{"compound": "PdZr2Sc", "space_group": "I4/mmm", "method": "DFT-r2SCAN", "D(EF) [per eV per atom]": 1.03}
{"compound": "Rh3Co3Nb2", "space_group": "Pmmm", "method": "DFT-r2SCAN", "D(EF) [per eV per atom]": 0.54}
{"compound": "InRh2La6", "space_group": "C2/m", "method": "DFT-r2SCAN", "D(EF) [per eV per atom]": 0.79}
{"compound": "Pt5AlSi", "space_group": "P4/mmm", "method": "DFT-r2SCAN", "D(EF) [per eV per atom]": 0.43}
{"compound": "TaSr3P4", "space_group": "Pnma", "method": "r2SCAN+rVV10", "D(EF) [per eV per atom]": 0.088}
{"compound": "Co5FeTi6", "space_group": "Cmmm", "method": "DFT-r2SCAN", "D(EF) [per eV per atom]": 0.55}
{"compound": "Ru2SmP2", "space_group": "I4/mmm", "method": "DFT-r2SCAN", "D(EF) [per eV per atom]": 0.41}
{"compound": "InMn8Ti3", "space_group": "Cm", "method": "DFT-r2SCAN", "D(EF) [per eV per atom]": 0.60}
{"compound": "PtIrCa6", "space_group": "P-31c", "method": "DFT-r2SCAN", "D(EF) [per eV per atom]": 0.51}
{"compound": "Cs3Hg2SnBr9", "space_group": "P-3m1", "method": "r2SCAN+rVV10", "D(EF) [per eV per atom]": 0.066}
{"compound": "Ni5Pt4Au", "space_group": "P4/mmm", "method": "DFT-r2SCAN", "D(EF) [per eV per atom]": 1.02}
{"compound": "BaPdIn5", "space_group": "P4/mmm", "method": "DFT-r2SCAN", "D(EF) [per eV per atom]": 0.39}
{"compound": "Au5Pd2Mg", "space_group": "Pbam", "method": "DFT-r2SCAN", "D(EF) [per eV per atom]": 0.22}
{"compound": "V3TaC2As2", "space_group": "P3m1", "method": "DFT-r2SCAN", "D(EF) [per eV per atom]": 0.49}
{"compound": "Ni9HfY2", "space_group": "R-3m", "method": "DFT-r2SCAN", "D(EF) [per eV per atom]": 0.85}
{"compound": "PuNi2Rb2S4", "space_group": "C2/m", "method": "DFT-r2SCAN", "D(EF) [per eV per atom]": 0.39}
{"compound": "Mn4Zr3Ge4", "space_group": "Immm", "method": "DFT-r2SCAN", "D(EF) [per eV per atom]": 0.46}
{"compound": "InRu5Y2B2", "space_group": "P4/mbm", "method": "DFT-r2SCAN", "D(EF) [per eV per atom]": 0.84}
{"compound": "ThSc3Ru4", "space_group": "R-3m", "method": "DFT-r2SCAN", "D(EF) [per eV per atom]": 0.41}
{"compound": "Ru5MgSc4", "space_group": "P4/mmm", "method": "DFT-r2SCAN", "D(EF) [per eV per atom]": 0.91}